Compound, Space group, Functional, Result
Sr4BiSbO, I4mm, HSE06, computed direct band gap 1.65 eV; computed fundamental gap including spin–orbit effects 1.11 eV; computed minimum direct band gap with spin-orbit coupling 1.23 eV
Ti3Ga/β-Ga2O3 (100) stack, -, r2SCAN, interfacial energy γ -2.68 J m-2